Ba3Ge4Te (Pnma), Te vacancy
functional: the study of a defect (r2SCAN+rVV10, against HSE06's band edges)
formation energy of the defect with the Fermi level at mid-gap, under growth conditions that favour it: 0.46 eV

CdMgSi2As4 (I-4), H interstitial defect (H_i)
functional: the study of a defect (r2SCAN, against HSE06's band edges)
formation energy of the defect with the Fermi level at mid-gap, under growth conditions that favour it: 1.71 eV

AlBe2O2N (P-3m1), O-on-N antisite defect (O_N)
functional: the study of a defect (r2SCAN, against HSE06's band edges)
formation energy of the defect with the Fermi level at mid-gap, under growth conditions that favour it: 0.85 eV

Cu2P7 (C2/m), Ir atom occupying a P lattice site (Ir_P)
functional: the study of a defect (r2SCAN, against HSE06's band edges)
formation energy of the defect with the Fermi level at mid-gap, under growth conditions that favour it: 3.08 eV